{"formula": "ScGeSe3", "sg": "R-3, rhombohedral", "xc": "DFT (r2SCAN)", "E_form [eV/atom]": -1.11}
{"formula": "Ba3Mg4Ag2", "sg": "C2/m, monoclinic", "xc": "DFT (r2SCAN)", "intraband plasma frequency [eV]": 2.86, "rms Fermi velocity ⟨v_F²⟩^(1/2) [×10⁵ m/s]": 3.36, "product of electrical resistivity ρ and carrier mean free path λ [×10⁻¹⁶ Ω m²]": 22.8, "lowest free-carrier plasma energy [eV]": 2.34, "maximum plasma frequency [eV]": 3.23, "product of resistivity and electron mean free path along the most favourable axis [×10⁻¹⁶ Ω m²]": 18.7}